DFT results

crystal; symmetry; system; theory; remark; result
Sr3Ni2Sb4; C2/m, no. 12; -; r2SCAN+rVV10; -; "absorption cross section per particle volume (C_abs/V) for a small sphere immersed in water, 400 to 700 nm 16 μm²/μm³; absorption cross section per particle volume (C_abs/V) for a small sphere immersed in water, 700 to 1350 nm 4.7 μm²/μm³"
Rh4AuIn3; P4/mmm, no. 123; -; r2SCAN meta-GGA; -; "single-crystal elastic constant C11 286 GPa; single-crystal elastic constant C12 92.1 GPa; single-crystal elastic constant C13 157 GPa; single-crystal elastic constant C33 219 GPa; single-crystal elastic constant C44 97.1 GPa; single-crystal elastic constant C66 29.9 GPa"
Li2Fe2Br7; Pc, no. 7; -; r2SCAN+U+rVV10; -; "energy above the ground-state hull 74 meV atom⁻¹; crystallographic density D_x 3.60 g/cm³"
Pm-3m YAg(110) on P-3m1 HfS2(0001); -; -; r2SCAN+rVV10; -; "shortest nearest-neighbour distance across the interface 2.63 angstrom; interfacial dipole energy -1.80 eV"
Ac2UAs2N2; C2/m, no. 12; -; r2SCAN meta-GGA; -; "n(Ac 6d) per atom summed over filled states 1.6; mean energy of the filled actinium 6d states measured from the valence band edge -2.77 eV; n(Ac 5f) per atom summed over filled states 0.4; mean energy of the filled actinium 5f states measured from the valence band edge -2.71 eV; n(U 6d) per atom summed over filled states 2.4; mean energy of the filled uranium 6d states measured from the valence band edge -3.12 eV"
CdAl2SeTe3; P1, no. 1; -; r2SCAN meta-GGA; -; volume 31.3 Å3/atom
C16H20CuN4O6; P-1, no. 2; -; r2SCAN+rVV10; -; "single-crystal elastic constant C44 9.9 GPa; single-crystal elastic constant C55 28.9 GPa; single-crystal elastic constant C66 7.8 GPa; single-crystal elastic constant C14 3.5 GPa; single-crystal elastic constant C15 -14.7 GPa; single-crystal elastic constant C16 -3.0 GPa"
BaCu4Ge2; Cmmm, no. 65; -; r2SCAN meta-GGA; -; "n(Ge 4p) per atom summed over filled states 3.6; centre of gravity of the occupied Ge 4p states with respect to the Fermi energy -2.71 eV"
Y2Fe3Ru(01-15) surface; R-3m, no. 166; -; r2SCAN meta-GGA; -; surface energy 1.64 J m-2
GdTe2(100) surface; P4/nmm, no. 129; 6.6 Å slab; r2SCAN meta-GGA; -; "spin polarization P close to the Fermi level -5.56 %; largest local magnetic moment (spin contribution) 6.808 Bohr magnetons"
Co2HTeO6; P1, no. 1; -; r2SCAN+U; -; "electron effective mass along an axis tilted 18 degrees from [01−1] 6.0 m_0; electron effective mass m_e* at 3° from a 9.0 m_0; electron effective mass along an axis tilted 14 degrees from [1−1−1] 10 m_0"
Pb3SnS4; C2/m, no. 12; -; DFT-LDA; -; formation energy -0.58 eV/atom
CV2; P-3m1, no. 164; -; N12-SX; -; "density of states N(E) averaged over approximately E_F ± 0.2 eV 0.322 states/eV per atom; Fermi-surface average of v_F 3.088 10⁵ m/s"
NiPd5; P4/mmm; -; r2SCAN meta-GGA; -; "EFG tensor eigenvalue V_zz for Ni 1.27 ×10²¹ V/m²; EFG asymmetry parameter η at the Ni site 0.00; unsigned quadrupole coupling constant (QCC) of Ni 4.96 MHz; highest-frequency Ni NQR line 2.48 MHz"
Sr2BiInSe5; Cmc2_1, no. 36; -; r2SCAN+rVV10 shifted to the HSE06 gap; -; "refractive index in the long-wavelength limit 2.81; high-frequency relative permittivity 7.88; refractive index at a wavelength of 589 nm 3.20; static electronic birefringence 0.146; birefringence Δn at 589 nm 0.216; photon energy at which the direct absorption coefficient reaches 1 μm⁻¹ 2.32 eV"
Ba2CaSnSe4; P2/m, no. 10; -; r2SCAN+rVV10; -; "G-modulus 25.6 GPa; E-modulus 64.9 GPa; negative ratio of transverse to axial strain 0.27; crystallographic density D_x 4.99 g/cm³; bulk modulus under hydrostatic loading 46.6 GPa; universal elastic anisotropy (A_U) 1.3"
Ti2CoPt; P2/m; -; r2SCAN meta-GGA; -; "plasma energy 2.83 eV; root mean square (RMS) electron velocity on the Fermi surface 2.71 ×10⁵ m/s; ρ_0λ product 18.6 ×10⁻¹⁶ Ω m²; minimum plasma frequency 1.86 eV; ω_p,max 3.80 eV; resistivity × MFP along the best axis 11.4 ×10⁻¹⁶ Ω m²"
a-(Ga2O3)0.379(ZnO)0.621; -; -; r2SCAN meta-GGA; a learned potential made the glass; static relative permittivity 13.082
Sc3MgRu2; P4/mmm, no. 123; -; r2SCAN meta-GGA; -; "plasma frequency along the a axis 4.6 eV; ω_p (E ∥ c) 5.0 eV"
CuAl (11-2) on BeSe (110); -; -; r2SCAN+rVV10; -; "shortest nearest-neighbour distance across the interface 2.33 angstrom; interfacial dipole energy -0.202 eV"
BiGeTe3; P-31m, no. 162; at a temperature of 600 K; r2SCAN+rVV10; -; "frequency ω at which the normalized cumulative κ_L of 100 nm grains reaches 50% 29 cm-1; frequency ω at which the normalized cumulative κ_L of 100 nm grains reaches 90% 59 cm-1"
Pd3CuAl4; P4/mmm, no. 123; -; r2SCAN meta-GGA; -; "ε′(633 nm) -5.0; optical dielectric constant (imaginary part, 633 nm) 7.0"
Nb5Al2C3; R-3m, no. 166; -; r2SCAN meta-GGA; -; worst-axis ρ_0λ 118 ×10⁻¹⁶ Ω m²
CaMnSe2; P-3m1, no. 164; -; r2SCAN meta-GGA; -; "in-plane electron effective mass m*_ab 0.53 m_0; electron effective mass along c 1.3 m_0"
C12H34Cl2N4O2P2Pt; P-1; -; r2SCAN+rVV10; -; "mean Bader effective charge Q_B of N -1.30 e; mean Bader effective charge Q_B of H 0.17 e; mean Bader effective charge Q_B of Pt 0.13 e; mean Bader effective charge Q_B of C -0.07 e; mean Bader effective charge Q_B of P 2.00 e; mean Bader effective charge Q_B of O -1.25 e"
NaAu3ZrSe4; P-43m; -; HSE06 hybrid DFT; -; "theoretical lowest direct bandgap 1.16 eV; theoretical fundamental gap including spin–orbit effects 0.91 eV; theoretical SOC-corrected minimum direct gap 1.00 eV"
BaAu2SnSe4; I222, no. 23; -; r2SCAN meta-GGA; -; incompressibility 28 GPa
TiNbFe2; P4/mmm, no. 123; -; r2SCAN meta-GGA; -; "ε′(633 nm) 3.9; optical dielectric constant (imaginary part, 633 nm) 21"
Tl2Cu2SnBr6; C2/m; -; r2SCAN + spin-orbit coupling; -; electronic band gap at the r2SCAN+SOC level 1.60 eV
W2Ni3Si(0001) surface; R-3m, no. 166; slab: large; r2SCAN meta-GGA; -; meta-GGA (r2SCAN) adsorption energy for *N -1.03 eV
La3TiAl2O9; P-3m1; +3% biaxial strain in the (11-20) plane, other dimensions held; PBEsol+DMFT; -; "highest long-lived on-site d-electron moment in the paramagnetic (PM) phase 0.916 Bohr magnetons; max. d-shell μ_inst 1.353 Bohr magnetons"
BaMg2ZnIn; I4mm; -; r2SCAN meta-GGA; -; "CIE L* 82; CIELAB a* 0.00; CIE b* 5; chroma C* 5"